Computed values

KPI4 [C2]
functional: r2SCAN+rVV10
calculated Eg: 2.01 eV

BaCaSn2Sb4 [Pm]
functional: DFT-r2SCAN
calculated Eg: 0.00 eV

4H-Ge [P63/mmc], +1% uniaxial strain along [0001]
functional: LAK
remark: doubtful: the gap is so narrow that the bands may be crossed or inverted
calculated Eg: 0.05 eV

Ca3Ni4Zn4 [I-43m]
functional: DFT-r2SCAN
calculated Eg: 0.00 eV

Cs2RbFeF6 [Fm-3m], (110) surface, 9.7 Å film
functional: r2SCAN+rVV10
calculated Eg: 2.22 eV

KErTe2 [R-3m]
functional: an optimally tuned hybrid
remark: 4f levels left out
calculated Eg: 2.59 eV

Cu3Zn2Sb [P-3m1]
functional: DFT-r2SCAN
calculated Eg: 0.00 eV

MnFeCo2Pd6 [P2_1/m], keeping the MnFeCo2Ni6 lattice
functional: HISS
calculated Eg: 0.00 eV

EuICl [Pnma]
functional: DFT-HSE06
calculated Eg: 3.11 eV

Li2Ni2PtO6 [C2/m]
functional: r2SCAN+U
calculated Eg: 0.30 eV

W3Pt [P2/m]
functional: DFT-PBEsol
calculated Eg: 0.00 eV

Co2RhIrSe8 [P2/m]
functional: DFT-HSE06
calculated Eg: 0.00 eV

Hf2TiS5Se [Cm], +4.5% strain along the [100] axis, no transverse cell relaxation
functional: r2SCAN+D3(BJ)
calculated Eg: 0.68 eV

SnGeO4 [I4_1md]
functional: GW (G0W0 from r2SCAN)
calculated Eg: 3.58 eV

NbW4Mo [Amm2]
functional: HSEsol
calculated Eg: 0.00 eV

KCd2InS4 [I-42m]
functional: revM06
calculated Eg: 3.73 eV

Ga2O3 [Cmc21]
functional: G0W0 with spin-orbit coupling
calculated Eg: 5.40 eV
measured: Ga2O3 (β): band gap = 4.6 eV (bulk sample, REELS)

Ag2PbRuCl8 [P-1]
functional: DFT-HSE06
calculated Eg: 0.90 eV

Rb2LiLuBr6 [Fm-3m]
functional: DFT-HSE06
calculated Eg: 5.56 eV

AgCdInF6 [P4_2nm]
functional: DFT-r2SCAN
calculated Eg: 1.48 eV

Na3OBr [Pm-3m]
functional: r2SCAN+rVV10
calculated Eg: 2.61 eV

Y2Hf4Al3C3 [C2/c]
functional: DFT-r2SCAN
calculated Eg: 0.00 eV

TiAlN2 [P3m1]
functional: DFT-HSE06
calculated Eg: 0.00 eV

Ca4AsCl5 [C2/m]
functional: DFT-r2SCAN
calculated Eg: 2.09 eV